Within vdW-DF-C09, MnPt3O8 (#166) is found to have a magnetic moment of 0.2 μB per atom.
Within r2SCAN+U, V3O4 (P-1) is found to have a magnetic moment of 0.0 μB per atom.
Within PBEsol+U, Sr2Fe3O5 (#65) is found to have a magnetic moment of 1.2 μB per atom.
Within r2SCAN, Nb6C5O2 (#166) is found to have a magnetic moment of 0.0 μB per atom.
TiBrI2 (Ama2) (+3% uniaxial strain along [010]) was studied in rVV10 (remark: doubtful: the k-mesh, or the interpolation on it, may be too coarse), where its magnetic moment equals 0.0 μB per atom.
Ni3Pd3Se8 (R-3m) was studied in r2SCAN, where its magnetic moment equals 0.0 μB per atom.
FeC2N2SeS (#8) was studied in OFR2 (remark: not the ground state), where its magnetic moment equals 0.6 μB per atom.
Within PBEsol, Na3VSe4 (#44) (at the lattice parameters of Ag3VSe4) is found to have a magnetic moment of 0.0 μB per atom.
Within r2SCAN, NbNiGe (#139) is found to have a magnetic moment of 0.0 μB per atom.
copper metastannate (#9) was studied in r2SCAN+rVV10, where its magnetic moment equals 0.0 μB per atom.
Bi4SnTe7 (#164) was studied in r2SCAN+rVV10, where its magnetic moment equals 0.0 μB per atom.
Ti12RhIn3 (P4/mmm) was studied in r2SCAN, where its magnetic moment equals 0.9 μB per atom.
La7YO12 (C2/c) was studied in HSE06, where its magnetic moment equals 0.0 μB per atom.
Ba6Ni2O9 (Pmmm) was studied in r2SCAN (remark: the magnetic order is undecided), where its magnetic moment equals 0.1 μB per atom.
C12H16CoN2O6 (#15) was studied in r2SCAN+rVV10, where its magnetic moment equals 0.0 μB per atom.
spinel magnesium thioindate was studied in r2SCAN, where its magnetic moment equals 0.0 μB per atom.
Within r2SCAN, Nd2MgGe2 (P4/mbm) (remark: 4f moments left out) is found to have a magnetic moment of 0.0 μB per atom.
ordered PbTe0.5S0.5 (#166) was studied in r2SCAN, where its magnetic moment equals 0.0 μB per atom.
Ce4PSe3 (#65) was studied in r2SCAN+rVV10, where its magnetic moment equals 0.0 μB per atom.
K2LiGdCl6 (#225) was studied in r2SCAN+rVV10, where its magnetic moment equals 0.7 μB per atom.
K2UAs2Se6 (#2) was studied in r2SCAN+rVV10, where its magnetic moment equals 0.0 μB per atom.
Within r2SCAN, Ca8In2Bi (#12) is found to have a magnetic moment of 0.1 μB per atom.
Within r2SCAN, CeCo3B2 (#191) is found to have a magnetic moment of 0.0 μB per atom.
Within r2SCAN, BaTaCoO6 (#149) (parallel spins) is found to have a magnetic moment of 0.2 μB per atom.